Li₇Cu₅Mn₁₂O₃₂ [R3] | r²SCAN+U | unit cell volume (hexagonal axes): 1633 Å³ | number of formula units Z: 3 | volume per atom: 9.720 Å³
Ti₂CN [P3m1] | PET-MAD-S 1.6 (machine-learned potential) | unit cell volume (Z = 3): 118.7 Å³ | volume per atom: 9.889 Å³
Sc₂VCo₂Si₃ [Cmcm] | PBE | unit cell volume (32 atoms): 471.4 Å³
MgSnO₃ (magnesium metastannate) [Cm] | PBEsol | unit cell volume: 221.8 Å³ | number of formula units Z: 4
sulvanite copper niobium selenide | r²SCANh | unit cell volume: 182.8 Å³ | number of formula units Z: 1 | volume per atom: 22.85 Å³
C4H6N2S2Sn [Pmmn] | r²SCAN+D3(BJ) | unit cell volume: 407.8 Å³ | number of atoms in the cell: 30 | volume per atom: 13.59 Å³
HfAuAg [I4mm] | TM | unit cell volume: 107.6 Å³ | number of formula units Z: 2 | volume per atom: 17.93 Å³
Ca₂AuPd [P4/mmm] | r²SCAN+SOC | unit cell volume: 89.64 Å³ | number of atoms in the cell: 4
InGeTe [R-3m] | rVV10 | unit cell volume (hexagonal axes): 589.1 Å³ | number of atoms in the cell: 18
Zr₆In₂N [Fm3̄m] | rev-vdW-DF2 | unit cell volume (Z = 4): 724.3 Å³
Zr₂TiO₆ [P3̄m1] | r2SCAN | unit cell volume (9 atoms): 93.60 Å³
Ba₈Sc₃Sb₅O₂₄ [Pm3̄m] | r2SCAN | unit cell volume: 569.6 Å³ | number of atoms in the cell: 40 | volume per atom: 14.24 Å³
ordered ZnTe₀.₂Se₀.₈ [I4̄] | HSE06 | unit cell volume: 485.2 Å³ | number of atoms in the cell: 20 | volume per atom: 24.26 Å³
Co₃AsO₈ [R3̄m] | r2SCAN | unit cell volume (hexagonal axes, 36 atoms): 371.5 Å³
Na13Sn4TcO18 [C2] | r²SCAN+rVV10 | unit cell volume (Z = 2): 856.8 Å³
ordered Cd₀.₂₅Zn₀.₇₅In [I4/mmm] | r²SCAN+rVV10 | unit cell volume: 332.2 Å³ | number of atoms in the cell: 16